Task: estimate the r2SCAN+U result for MnSn(BO3)2 (space group #148) (T/K = 300).
Answer: lattice thermal conductivity within one 100 nm grain (a) 7.9 W/(m K), lattice thermal conductivity within one 100 nm grain (b) 7.9 W/(m K) and lattice thermal conductivity within one 100 nm grain (c) 4.5 W/(m K)

Q: What does r2SCAN+rVV10 give for niobium trisulfide-I (space group #2) (T/K = 600)?
A: The lattice thermal conductivity within one 100 nm grain (a) is 4.7 W/(m K), the lattice thermal conductivity within one 100 nm grain (b) is 6.6 W/(m K) and the lattice thermal conductivity within one 100 nm grain (c) is 0.54 W/(m K).

Q: What does DFT (r2SCAN) give for LaZnPO (space group #129) (T/K = 300)?
A: The lattice thermal conductivity within one 100 nm grain (a) is 7.3 W/(m K), the lattice thermal conductivity within one 100 nm grain (b) is 7.3 W/(m K) and the lattice thermal conductivity within one 100 nm grain (c) is 1.7 W/(m K).

Q: What does DFT (r2SCAN) give for alpha-cristobalite GeO2 (space group P41212) (at 300 K)?
A: The lattice thermal conductivity within one 100 nm grain (a) is 4.0 W/(m K), the lattice thermal conductivity within one 100 nm grain (b) is 4.0 W/(m K) and the lattice thermal conductivity within one 100 nm grain (c) is 6.5 W/(m K).

Q: What does DFT (r2SCAN) give for palladium sulfate (space group #15) (T/K = 300)?
A: The lattice thermal conductivity within one 100 nm grain (a) is 6.2 W/(m K), the lattice thermal conductivity within one 100 nm grain (b) is 2.6 W/(m K) and the lattice thermal conductivity within one 100 nm grain (c) is 5.5 W/(m K).

Q: What does DFT (r2SCAN) give for K2LiVO4 (space group #12) (T/K = 300)?
A: The lattice thermal conductivity within one 100 nm grain (b) is 1.0 W/(m K).

Q: What does DFT (r2SCAN) give for β-lithium phosphate (T/K = 600)?
A: The lattice thermal conductivity within one 100 nm grain (a) is 5.7 W/(m K), the lattice thermal conductivity within one 100 nm grain (b) is 4.5 W/(m K) and the lattice thermal conductivity within one 100 nm grain (c) is 6.9 W/(m K).

Task: estimate the DFT (r2SCAN) result for MgPdTeO6 (space group #163) (T/K = 600).
Answer: lattice thermal conductivity within one 100 nm grain (a) 7.2 W/(m K), lattice thermal conductivity within one 100 nm grain (b) 7.2 W/(m K) and lattice thermal conductivity within one 100 nm grain (c) 2.5 W/(m K)

Q: What does r2SCAN+U give for Sr7Mn4O15 (space group P21/c) (at 600 K)?
A: The lattice thermal conductivity within one 100 nm grain (a) is 1.1 W/(m K), the lattice thermal conductivity within one 100 nm grain (b) is 1.2 W/(m K) and the lattice thermal conductivity within one 100 nm grain (c) is 1.3 W/(m K).

Task: estimate the DFT (r2SCAN) result for Li3CeSb2 (space group P-3m1) (at 300 K).
Answer: lattice thermal conductivity within one 100 nm grain (a) 3.5 W/(m K), lattice thermal conductivity within one 100 nm grain (b) 3.5 W/(m K) and lattice thermal conductivity within one 100 nm grain (c) 2.5 W/(m K)

Task: estimate the r2SCAN+U result for BiMnO3 (space group C2/c) (at 600 K).
Answer: lattice thermal conductivity within one 100 nm grain (a) 1.6 W/(m K), lattice thermal conductivity within one 100 nm grain (b) 1.3 W/(m K) and lattice thermal conductivity within one 100 nm grain (c) 1.4 W/(m K)

Task: estimate the DFT (r2SCAN) result for lithium tantalate (space group #2) (T/K = 300).
Answer: lattice thermal conductivity within one 100 nm grain (a) 4.3 W/(m K), lattice thermal conductivity within one 100 nm grain (b) 2.5 W/(m K) and lattice thermal conductivity within one 100 nm grain (c) 4.9 W/(m K)

Task: estimate the DFT (r2SCAN) result for AgBi2RuO6 (space group #146) (T/K = 300).
Answer: lattice thermal conductivity within one 100 nm grain (a) 1.1 W/(m K), lattice thermal conductivity within one 100 nm grain (b) 1.1 W/(m K) and lattice thermal conductivity within one 100 nm grain (c) 1.0 W/(m K)

Q: What does DFT (r2SCAN) give for marcasite-type osmium diantimonide (T/K = 300)?
A: The lattice thermal conductivity within one 100 nm grain (a) is 13 W/(m K), the lattice thermal conductivity within one 100 nm grain (b) is 14 W/(m K) and the lattice thermal conductivity within one 100 nm grain (c) is 14 W/(m K).

Task: estimate the r2SCAN+rVV10 result for indium(III) selenide (space group #44) (T/K = 600).
Answer: lattice thermal conductivity within one 100 nm grain (a) 1.5 W/(m K), lattice thermal conductivity within one 100 nm grain (b) 0.67 W/(m K) and lattice thermal conductivity within one 100 nm grain (c) 0.62 W/(m K)

Task: estimate the DFT (r2SCAN) result for Ge2O3F2 (space group #2) (T/K = 300).
Answer: lattice thermal conductivity within one 100 nm grain (a) 6.0 W/(m K), lattice thermal conductivity within one 100 nm grain (b) 6.6 W/(m K) and lattice thermal conductivity within one 100 nm grain (c) 5.7 W/(m K)

Task: estimate the DFT (r2SCAN) result for CaB2C2 (space group #140) (T/K = 600).
Answer: lattice thermal conductivity within one 100 nm grain (a) 23 W/(m K), lattice thermal conductivity within one 100 nm grain (b) 23 W/(m K) and lattice thermal conductivity within one 100 nm grain (c) 5.0 W/(m K)

Task: estimate the r2SCAN+rVV10 result for GeSeS (space group #14) (T/K = 600).
Answer: lattice thermal conductivity within one 100 nm grain (a) 0.48 W/(m K), lattice thermal conductivity within one 100 nm grain (b) 0.99 W/(m K) and lattice thermal conductivity within one 100 nm grain (c) 1.6 W/(m K)

Task: estimate the DFT (r2SCAN) result for SrSnSiO5 (space group C2/c) (at 600 K).
Answer: lattice thermal conductivity within one 100 nm grain (a) 1.4 W/(m K), lattice thermal conductivity within one 100 nm grain (b) 1.6 W/(m K) and lattice thermal conductivity within one 100 nm grain (c) 1.4 W/(m K)

Q: What does r2SCAN+U give for chromium vanadate-III (T/K = 600)?
A: The lattice thermal conductivity within one 100 nm grain (a) is 8.7 W/(m K), the lattice thermal conductivity within one 100 nm grain (b) is 7.9 W/(m K) and the lattice thermal conductivity within one 100 nm grain (c) is 9.3 W/(m K).

Q: What does DFT (r2SCAN) give for FePt2O6 (space group P-31m) (at 300 K) (remark: metallic, and in good metals electrons carry most of the heat; the lattice part leaves out scattering by electrons, so may be too high)?
A: The lattice thermal conductivity within one 100 nm grain (a) is 8.5 W/(m K), the lattice thermal conductivity within one 100 nm grain (b) is 8.5 W/(m K) and the lattice thermal conductivity within one 100 nm grain (c) is 4.5 W/(m K).

Q: What does r2SCAN+rVV10 give for Ga4GeSb2Se (space group #121) (T/K = 600)?
A: The lattice thermal conductivity within one 100 nm grain (a) is 2.9 W/(m K), the lattice thermal conductivity within one 100 nm grain (b) is 2.9 W/(m K) and the lattice thermal conductivity within one 100 nm grain (c) is 2.5 W/(m K).

Task: estimate the r2SCAN+U result for BaV4O9 (space group #13) (T/K = 300).
Answer: lattice thermal conductivity within one 100 nm grain (a) 1.7 W/(m K), lattice thermal conductivity within one 100 nm grain (b) 3.6 W/(m K) and lattice thermal conductivity within one 100 nm grain (c) 3.2 W/(m K)

Task: estimate the r2SCAN+rVV10 result for Cu2CrS4 (space group #121) (T/K = 600).
Answer: lattice thermal conductivity within one 100 nm grain (a) 4.0 W/(m K), lattice thermal conductivity within one 100 nm grain (b) 4.0 W/(m K) and lattice thermal conductivity within one 100 nm grain (c) 0.64 W/(m K)

Task: estimate the DFT (r2SCAN) result for ScTaSi2O8 (space group #119) (T/K = 300).
Answer: lattice thermal conductivity within one 100 nm grain (a) 8.8 W/(m K), lattice thermal conductivity within one 100 nm grain (b) 8.8 W/(m K) and lattice thermal conductivity within one 100 nm grain (c) 10 W/(m K)

Q: What does DFT (r2SCAN) give for BaB2S6 (space group #64) (T/K = 600)?
A: The lattice thermal conductivity within one 100 nm grain (a) is 1.3 W/(m K), the lattice thermal conductivity within one 100 nm grain (b) is 1.1 W/(m K) and the lattice thermal conductivity within one 100 nm grain (c) is 0.30 W/(m K).

Q: What does DFT (r2SCAN) give for Ca3C3Se (space group #1) (T/K = 600)?
A: The lattice thermal conductivity within one 100 nm grain (a) is 1.5 W/(m K), the lattice thermal conductivity within one 100 nm grain (b) is 1.4 W/(m K) and the lattice thermal conductivity within one 100 nm grain (c) is 1.4 W/(m K).

Task: estimate the DFT (r2SCAN) result for Lu4Zr3O12 (space group #1) (T/K = 600).
Answer: lattice thermal conductivity within one 100 nm grain (a) 1.7 W/(m K), lattice thermal conductivity within one 100 nm grain (b) 1.6 W/(m K) and lattice thermal conductivity within one 100 nm grain (c) 1.5 W/(m K)

Task: estimate the DFT (r2SCAN) result for Sm2O2S (space group P-3m1) (at 300 K).
Answer: lattice thermal conductivity within one 100 nm grain (a) 9.5 W/(m K), lattice thermal conductivity within one 100 nm grain (b) 9.5 W/(m K) and lattice thermal conductivity within one 100 nm grain (c) 4.8 W/(m K)

Q: What does DFT (r2SCAN) give for Cr5Ge3 (space group #140) (T/K = 600) (remark: metallic, and in good metals electrons carry most of the heat; the lattice part leaves out scattering by electrons, so may be too high)?
A: The lattice thermal conductivity within one 100 nm grain (a) is 1.6 W/(m K), the lattice thermal conductivity within one 100 nm grain (b) is 1.6 W/(m K) and the lattice thermal conductivity within one 100 nm grain (c) is 1.1 W/(m K).

Q: What does r2SCAN+rVV10 give for CeBiOS2 (space group #129) (T/K = 300) (remark: metallic, and in good metals electrons carry most of the heat; the lattice part leaves out scattering by electrons, so may be too high)?
A: The lattice thermal conductivity within one 100 nm grain (a) is 4.0 W/(m K), the lattice thermal conductivity within one 100 nm grain (b) is 4.0 W/(m K) and the lattice thermal conductivity within one 100 nm grain (c) is 0.54 W/(m K).

Q: What does DFT (r2SCAN) give for monoclinic LiYO2 (space group P21/c) (at 600 K)?
A: The lattice thermal conductivity within one 100 nm grain (a) is 3.1 W/(m K), the lattice thermal conductivity within one 100 nm grain (b) is 3.0 W/(m K) and the lattice thermal conductivity within one 100 nm grain (c) is 2.8 W/(m K).